r2SCAN+rVV10 gives NaNb2S4 in No. 25 a volumetric mass density of 3.98 g/cm3, an E_hull (compound itself excluded from the hull) of 16 meV atom⁻¹, an E_coh of 5.25 eV per atom and a total density of states (TDOS) at EF of 0.38 per eV per atom.

r2SCAN+rVV10 gives YHSe in No. 187 a volumetric mass density of 5.67 g/cm3, an E_hull (compound itself excluded from the hull) of -109 meV atom⁻¹ and an E_coh of 4.82 eV per atom.